Calculations on As3Ge2Sc6Te (space group #12) with r²SCAN yield a reflectance (450 nm) of 43 %, a reflectance (550 nm) of 39 %, a reflectance (633 nm) of 40 % and a reflectance (650 nm) of 40 %.
Calculations on Ca2GeO10PbZr2 (space group #1) with PBEsol (remark: doubtful: the cell and its end members may not have kept one structure) yield an energy of mixing from CaZrGeO5 and CaZrPbO5 in the P-1 structure of 17.01 meV/atom.
Calculations on B3CsF2H2O5 (space group #14) with r²SCAN yield a nearest neighbours (H–O) of 0.97 Å, a nearest neighbours (B–O) of 1.36 Å, a nearest neighbours (B–F) of 1.41 Å and a nearest neighbours (Cs–F) of 3.03 Å.
Calculations on Fm-3m Ca(111) on P-3m1 CaMg2Bi2(0001) with r2SCAN+rVV10 yield a shortest distance across of 3.09 Å and an interface dipole of -0.317 eV.
Calculations on As3GaIn3P (space group #1) with r²SCAN yield a lattice constant a of 4.205 Å, a lattice constant b of 7.282 Å and a lattice constant c of 7.285 Å.
Calculations on Mg5Se4S (space group Immm) (temperature: 300, mass of: Se, mass: 32.1) with Boltzmann equation in r2SCAN, with Se's mass set to 32.1 yield a share of the lattice thermal conductivity that is tunnelling between modes at 300 K by the Boltzmann equation in r2SCAN, with one element's mass changed of 11.13 %, a share of the heat-carrying phonons' scattering that is by four-phonon collisions at 300 K by the Boltzmann equation in r2SCAN, with one element's mass changed of 19.0 %, a free path beyond which half of the heat is carried at 300 K by the Boltzmann equation in r2SCAN, with one element's mass changed of 29.4 nm, a lattice thermal conductivity along a at 300 K by the Boltzmann equation in r2SCAN, with one element's mass changed of 7.45 W/(m K), a lattice thermal conductivity along b at 300 K by the Boltzmann equation in r2SCAN, with one element's mass changed of 7.44 W/(m K) and a lattice thermal conductivity along c at 300 K by the Boltzmann equation in r2SCAN, with one element's mass changed of 7.09 W/(m K).
With r2SCAN+rVV10, we obtain for CdInSbTe (space group #160) an elastic constant (C11) of 72.4 GPa, an elastic constant (C12) of 31.7 GPa, an elastic constant (C13) of 27.5 GPa, an elastic constant (C33) of 77.8 GPa, an elastic constant (C44) of 15.4 GPa and an elastic constant (C14) of -6.1 GPa.
Calculations on AuNi4Tb (space group #216) with r²SCAN yield an interband ε2 (3 eV) of 8.7 and an interband ε2 (5 eV) of 6.2.
Calculations on HgNi3O4 (space group R-3m) with G0W0@HSE06 yield a least direct gap within one spin by G0W0 from HSE06 of 1.50 eV, a splitting of the conduction edge between the spins by G0W0 from HSE06 of 0.00 eV, a band gap by G0W0 from HSE06 of 1.49 eV and a splitting of the valence edge between the spins by G0W0 from HSE06 of 0.00 eV.
With r2SCAN+rVV10, we obtain for actinium trichloride (space group #176) (for T = 300 K) a frequency below which heat is carried (50%) of 38 cm-1 and a frequency below which heat is carried (90%) of 86 cm-1.
With r²SCAN, we obtain for osmium sesquisilicide (space group #60) an electron mass (along c) of 0.18 m_e, an electron mass (along b) of 0.77 m_e and an electron mass (along a) of 2.5 m_e.
Calculations on CuInMo2O8 (space group #15) with r2SCAN + SOC (remark: The undoped crystal's own electrons and holes change the coefficient by 10 μV/K or more up to 10¹⁹ per cm³ at 600 K and up to 10²⁰ at 900 K, and the second set's often at heavier doping and lower temperature too. Those values, of which some even have their sign reversed, hang on the gap, and on giving electrons and holes the same relaxation time. r2SCAN usually makes a gap too narrow. HSE06 gives these bands a gap of 1.18 eV) yield a undoped conductivity over relaxation time (third, 300 K) of 0.00012 ×10¹⁸ per Ω m s, a undoped conductivity over relaxation time (third, 600 K) of 0.052 ×10¹⁸ per Ω m s and a undoped conductivity over relaxation time (third, 900 K) of 0.46 ×10¹⁸ per Ω m s.
With r2SCAN+rVV10, we obtain for Y4SbTe3 (space group I4/mmm) a volume of 29.1 Å³/atom.
With r2SCAN+rVV10, we obtain for body-centered tetragonal indium (101) with a L12 trinickel silicide (111) overlayer a work of separation of 2.30 J/m², a shortest distance across of 2.47 Å and a contact potential of 1.12 eV.
Calculations on the point defect Ru_In in melt-quenched amorphous InGaZnO (atomic ratio In:Ga:Zn:O = 14.3:14.3:14.3:57.1) with HSE06 (remark: this method missed its lab check; a learned potential made the glass; only 2 of 6 sites gave a value) yield a standard deviation over sites of the vertical level above valence band (charge +2 to +3) of 0.14 eV.
Calculations on C8H16CuN8Ni (space group #2) with r2SCAN+rVV10 yield an elastic constant (C24) of -0.2 GPa, an elastic constant (C25) of -1.4 GPa, an elastic constant (C26) of 2.0 GPa, an elastic constant (C34) of 5.3 GPa, an elastic constant (C35) of 6.9 GPa and an elastic constant (C36) of 1.8 GPa.